Computed values

r²SCAN+rVV10 predicts that silver magnesium aluminum telluride (AgMg2AlTe4) in I-42m has a particle elongation (Gibbs–Wulff construction) of 1.02, a flatness of the Wulff polyhedron of 1, a surface area fraction of the dominant form on the equilibrium crystal shape of 50 %, an area-weighted mean surface energy from the Wulff construction of 0.48 J/m², an energy of formation of a 5 nm nanocrystal of -0.585 eV atom⁻¹ and an ECS sphericity of 0.93.

DFT-r2SCAN gives scandium zirconium nitride (Sc4ZrN4) in I4/m a particle elongation (Gibbs–Wulff construction) of 1, a flatness of the Wulff polyhedron of 1.072, a surface area fraction of the dominant form on the equilibrium crystal shape of 64 %, an area-weighted mean surface energy from the Wulff construction of 1.46 J/m², an energy of formation of a 5 nm nanocrystal of -1.721 eV atom⁻¹ and an ECS sphericity of 0.82.

DFT-r2SCAN gives the Er-Cu-Ga compound Er2CuGa3 in P3m1 a particle elongation (Gibbs–Wulff construction) of 1, a flatness of the Wulff polyhedron of 1.186, a surface area fraction of the dominant form on the equilibrium crystal shape of 32 %, an area-weighted mean surface energy from the Wulff construction of 1.40 J/m², an energy of formation of a 5 nm nanocrystal of -0.468 eV atom⁻¹ and an ECS sphericity of 0.95.

r²SCAN+rVV10 predicts that silver telluride (AgTe2) in Pa-3 has a particle elongation (Gibbs–Wulff construction) of 1, a flatness of the Wulff polyhedron of 1, an area-weighted mean surface energy from the Wulff construction of 0.358 J/m² and an energy of formation of a 5 nm nanocrystal of 0.059 eV atom⁻¹.

DFT-r2SCAN gives Sc6Sb5Te in C2/m a particle elongation (Gibbs–Wulff construction) of 1, a flatness of the Wulff polyhedron of 1.001, an area-weighted mean surface energy from the Wulff construction of 0.54 J/m², an energy of formation of a 5 nm nanocrystal of -1.049 eV atom⁻¹ and an ECS sphericity of 0.81.

DFT-r2SCAN gives Fe5B2 in Cmmm a particle elongation (Gibbs–Wulff construction) of 1.052, a flatness of the Wulff polyhedron of 1.01, a surface area fraction of the dominant form on the equilibrium crystal shape of 32 %, an area-weighted mean surface energy from the Wulff construction of 2.70 J/m², an energy of formation of a 5 nm nanocrystal of 0.020 eV atom⁻¹ and an ECS sphericity of 0.95.

DFT-r2SCAN gives ZrSn(BO3)2 in R-3 a particle elongation (Gibbs–Wulff construction) of 1, a flatness of the Wulff polyhedron of 4.24, a surface area fraction of the dominant form on the equilibrium crystal shape of 62 %, an area-weighted mean surface energy from the Wulff construction of 0.27 J/m², an energy of formation of a 5 nm nanocrystal of -2.585 eV atom⁻¹ and an ECS sphericity of 0.659.

DFT-r2SCAN gives the Li-Pt compound LiPt3 in Cmmm a particle elongation (Gibbs–Wulff construction) of 1, a flatness of the Wulff polyhedron of 1.01, an area-weighted mean surface energy from the Wulff construction of 1.74 J/m², an energy of formation of a 5 nm nanocrystal of -0.270 eV atom⁻¹ and an ECS sphericity of 0.93.

DFT-r2SCAN predicts that C15 ZrW2 has a particle elongation (Gibbs–Wulff construction) of 1, a flatness of the Wulff polyhedron of 1, an area-weighted mean surface energy from the Wulff construction of 3.16 J/m², an energy of formation of a 5 nm nanocrystal of 0.312 eV atom⁻¹ and an ECS sphericity of 0.98.

DFT-r2SCAN predicts that yttrium iridium oxide (YIrO5) in C2/c has a particle elongation (Gibbs–Wulff construction) of 1.45, a flatness of the Wulff polyhedron of 1.225, a surface area fraction of the dominant form on the equilibrium crystal shape of 48 %, an area-weighted mean surface energy from the Wulff construction of 0.63 J/m², an energy of formation of a 5 nm nanocrystal of -1.605 eV atom⁻¹ and an ECS sphericity of 0.83.

DFT-r2SCAN gives the Y-Ir-In compound Y4IrIn in F-43m a particle elongation (Gibbs–Wulff construction) of 1, a flatness of the Wulff polyhedron of 1, a surface area fraction of the dominant form on the equilibrium crystal shape of 35 %, an area-weighted mean surface energy from the Wulff construction of 1.154 J/m², an energy of formation of a 5 nm nanocrystal of -0.416 eV atom⁻¹ and an ECS sphericity of 0.97.

r²SCAN+rVV10 gives Cu3NiTe8 in P-3m1 a particle elongation (Gibbs–Wulff construction) of 1.

DFT-r2SCAN gives ordered W0.5Mo0.5Si2 in P4/mmm a particle elongation (Gibbs–Wulff construction) of 1.11, a flatness of the Wulff polyhedron of 1, a surface area fraction of the dominant form on the equilibrium crystal shape of 32 %, an area-weighted mean surface energy from the Wulff construction of 2.44 J/m², an energy of formation of a 5 nm nanocrystal of -0.140 eV atom⁻¹ and an ECS sphericity of 0.97.